MACE-MPA-0 (machine-learned potential) run on Pb6SSe4Te (space group P-6m2) finished: unit-cell volume = 452.4 Å³, number of formula units Z = 1
HSEsol run on Cd4SSeTe2 (space group Cm) finished: unit-cell volume = 479.0 Å³, number of formula units Z = 2
r²SCAN run on Ba2Tl3Ga (space group P2/m) finished: unit-cell volume = 388.1 Å³, number of formula units Z = 2, volume per atom = 32.34 Å³
GGA-PBEsol run on BaMoWO6 (space group P-31c) finished: unit-cell volume (Z = 2) = 273.5 Å³, volume per atom = 15.19 Å³
r²SCAN run on Rb3Na6SbAs2O12 (space group I222) finished: unit-cell volume (Z = 2) = 771.6 Å³
r²SCAN run on SrPdSb (space group P6_3/mmc) finished: unit-cell volume = 164.2 Å³, number of formula units Z = 2
GGA-PBEsol run on Ta3TiC2 (space group P-3m1) finished: unit-cell volume = 160.4 Å³, number of atoms in the cell = 12, volume per atom = 13.36 Å³
PET-MAD-S 1.6+D3(BJ) (machine-learned potential) run on Rn (space group Im-3m) finished: unit-cell volume (2 atoms) = 138.9 Å³
MACE-MPA-0 (machine-learned potential) run on CaAu5Ga2 (space group Immm) finished: unit-cell volume (16 atoms) = 326.1 Å³
r²SCAN run on NaLaEuF6 (space group P3) finished: unit-cell volume = 127.1 Å³, number of formula units Z = 1, volume per atom = 14.12 Å³
GGA-PBEsol run on CdMnSSe (space group R3m) (remark: not the ground state) finished: unit-cell volume (hexagonal axes, Z = 3) = 233.3 Å³
r2SCAN+U run on Mn2V3O8 (space group P31c) finished: unit-cell volume = 288.9 Å³, number of atoms in the cell = 26, volume per atom = 11.11 Å³
TM run on Mg4HfAg5 (space group P4/mmm) finished: unit-cell volume (10 atoms) = 178.9 Å³, volume per atom = 17.89 Å³
HSE run on Ag16PbBe8Ge7O32 (space group I-4) finished: unit-cell volume = 1544 Å³, number of atoms in the cell = 128
GGA-PBEsol run on MgCd (space group P4/mmm) finished: unit-cell volume = 41.13 Å³, number of formula units Z = 1, volume per atom = 20.57 Å³
SevenNet-0 (machine-learned potential) run on Zr3Si4C7 (space group R3m) finished: unit-cell volume (hexagonal axes, 42 atoms) = 541.5 Å³
r2SCAN+rVV10 run on Pb3TeSe2 (space group P-3m1) finished: unit-cell volume (6 atoms) = 184.3 Å³
optB86b-vdW run on AsSeI (space group R-3m) finished: unit-cell volume (hexagonal axes) = 521.1 Å³, number of atoms in the cell = 18, volume per atom = 28.95 Å³
SevenNet-0 (machine-learned potential) run on HfZrGeSnO8 (space group I-4) finished: unit-cell volume (24 atoms) = 270.2 Å³
r²SCAN run on Hf2GeSiO8 (space group I-4m2) finished: unit-cell volume (24 atoms) = 268.8 Å³
r²SCAN run on GaVSe4 (space group Pnc2) finished: unit-cell volume = 251.4 Å³, number of atoms in the cell = 12
r²SCAN run on Ba3Ag4In7 (space group C2/m) finished: unit-cell volume = 763.3 Å³, number of atoms in the cell = 28
r²SCAN run on RbLi2As (space group Pmmn) finished: unit-cell volume (8 atoms) = 200.4 Å³
r²SCAN run on Ti4NbGa3 (space group I4/mmm) finished: unit-cell volume (16 atoms) = 255.2 Å³
GGA-PBEsol run on Ag2Se (space group Fm-3m) finished: unit-cell volume (Z = 4) = 249.3 Å³, volume per atom = 20.78 Å³
PBE+D3 run on Na6CdBr8 (space group Fm-3m) finished: unit-cell volume (60 atoms) = 1665 Å³, volume per atom = 27.76 Å³
r²SCAN run on Ti2Mn2Ir2GaAl (space group P-4m2) (remark: doubtful) finished: unit-cell volume = 115.2 Å³, number of formula units Z = 1
LDA run on wurtzite CdSe (space group P6_3mc) finished: unit-cell volume = 107.7 Å³, number of atoms in the cell = 4
r²SCAN run on rock-salt MgSe (space group Fm-3m) finished: unit-cell volume (8 atoms) = 163.2 Å³, volume per atom = 20.39 Å³
HSE run on ordered Mg0.75Hg0.25O (space group Pmn2_1) finished: unit-cell volume = 208.6 Å³, number of atoms in the cell = 16
r²SCAN run on Ru7IrO16 (space group Immm) finished: unit-cell volume = 503.5 Å³, number of formula units Z = 2
r2SCAN+U run on Li2Mn3(BO3)3 (space group P-1) finished: unit-cell volume = 355.6 Å³, number of formula units Z = 2